Computed values

Within r2SCAN, the (100) surface plane of Heusler Ni2ZrSn (outermost layer 2 Ni, subsurface ZrSn) is found to have a work function of 4.43 eV.
Mg2AgZn [P4/mmm, tetragonal] was studied in r2SCAN, where its absorption of a small sphere in water (400 to 700 nm) equals 8.4 μm²/μm³ and its absorption of a small sphere in water (700 to 1350 nm) equals 1.9 μm²/μm³.
Within r²SCAN with HSE06 band edges, a vacancy on the tantalum sublattice in Ta2Pd3Se8 [Pbam, orthorhombic] is found to have a zero phonon line (electron capture at charge +1) of 0.68 eV, a relaxation energy (electron capture at charge +1) of 0.09 eV, an emission peak if radiative (electron capture at charge +1) of 0.59 eV and an emission width at 300 K (electron capture at charge +1) of 0.16 eV.
The (10-11) surface plane of V4GaAlN2 [P-6m2, hexagonal] (outermost layer a half layer of N, subsurface Ga) was studied in r2SCAN, where its work function equals 4.28 eV.
LiNi2Si [Fm-3m, cubic] was studied in r2SCAN, where its resistivity at 300 K of a square wire 8 nm wide in r2SCAN equals 15.2 μΩ cm.
CaScMg4 [C2/m, monoclinic] was studied in r2SCAN, where its interband ε2 (0.5 eV) equals 80, its interband ε2 (0.75 eV) equals 50, its interband ε2 (1 eV) equals 34, its interband ε2 (1.25 eV) equals 21, its interband ε2 (1.5 eV) equals 19 and its interband ε2 (2 eV) equals 19.
The (10-11) surface plane of Hf2Ta2Al3 [P6/mmm, hexagonal] (outermost layer Ta, subsurface Hf) was studied in r2SCAN, where its work function equals 3.67 eV.
Within r²SCAN with HSE06 band edges, a zirconium-for-indium substitution in In2SnO5 [Cmcm, orthorhombic] (in the growth that favours it most) is found to have a formation energy with Fermi level at valence band top (charge +1) of -2.96 eV and a formation energy with Fermi level at valence band top (charge 0) of -0.07 eV.
Rb2IrCl4F2 [C2/m] was studied in r²SCAN+rVV10, where its hole mass (along b) equals 4.3 m_e, its hole mass (at 12° from a) equals 4.8 m_e and its hole mass (at 12° from the normal to the ab plane) equals 11 m_e.
ScPt (110) [Pm-3m]/ZnGa2O4 (110) [Fd-3m] was studied in r²SCAN+rVV10, where its shortest distance across equals 1.93 Å and its interface dipole equals -1.36 eV.
Within r²SCAN with HSE06 band edges, CrB on GaN(10-10) (remark: this method failed its lab check) is found to have an electron barrier of 0.45 eV and a hole barrier of 2.70 eV.
Within r2SCAN, Ba2AuGa4Ge3 [P-4m2] is found to have a unscreened plasma energy of free electrons of 3.69 eV, a least unscreened plasma energy over polarisations of 1.48 eV, a lowest plasmon of 12.30 eV, a plasmonic quality −ε1/ε2 at 633 nm of 0.12, a sunlight absorbed by an opaque piece of 39 % and a daylight through a 10 nm film of 22 %.
cubic rubidium calcium fluoride was studied in r2SCAN, where its field gradient Vzz (Rb) equals 0.00 ×10²¹ V/m², its field gradient Vzz (Ca) equals 0.00 ×10²¹ V/m², its field gradient Vzz (F) equals 0.28 ×10²¹ V/m² and its field gradient's asymmetry (F) equals 0.00.
Within HSE06, Rh3IrPt2 [P4/mmm, tetragonal] is found to have a calculated band gap of 0.00 eV.
Within r²SCAN+rVV10, CdSn2Cl6 [C2/m, monoclinic] is found to have a volume of 25.1 Å³/atom.
Measurements on KClO4 (Pnma) find a density of 2.52 g/cm³ (orthorhombic) and a bulk modulus of 19.3 GPa. orthorhombic potassium perchlorate was studied in r2SCAN, where its shear modulus equals 9.7 GPa, its Young's modulus equals 25.3 GPa, its Poisson ratio equals 0.30, its density equals 2.57 g/cm³, its hydrostatic bulk modulus equals 21.6 GPa and its universal anisotropy index equals 0.71.
Within r2SCAN, lanthanum oxyorthosilicate [I41/amd, tetragonal] is found to have a density of 4.683 g/cm³, a mean distance to the nearest neighbour of 1.922 Å, a lattice constant a of 6.222 Å, a lattice constant c of 14.14 Å and a mean distance from the La site to its 6 nearest neighbours of 2.432 Å.
Within r²SCAN with HSE06 band edges, a vacancy on the oxygen sublattice in alpha-strontium metasilicate [C2/c, monoclinic] (site 8f at 0.22 0.41 0.38) (remark: further charges may be stable) is found to have a unpaired electrons (charge +2) of 0.00, a unpaired electrons (charge +1) of 1 and a unpaired electrons (charge 0) of 0.00.
Within r2SCAN, V2Re [I4/mmm] is found to have a quadrupole coupling size (Re) of 108 MHz and a highest NQR line (Re) of 32.5 MHz.
Within r²SCAN+U, La2CoPtO6 [R-3] is found to have an elastic constant (C15) of 14.6 GPa.
Sr3Ag2 [R-3, rhombohedral] was studied in r2SCAN, where its phonon-limited resistivity at 300 K equals 42.0 μΩ cm.
Within r2SCAN, CdZnPb2As4 [I-4, tetragonal] (remark: without LO-TO splitting) is found to have a top optical phonon of 218 cm-1.
Interstitial S in HP2-SiS2 [P21/c] was studied in r²SCAN with HSE06 band edges, where its unpaired electrons (charge +1) equals 1, its unpaired electrons (charge 0) equals 0.00 and its unpaired electrons (charge -2) equals 0.00.
BaCdMgTe3 [Cmcm, orthorhombic] was studied in PBEsol, where its calculated smallest direct gap equals 0.838 eV.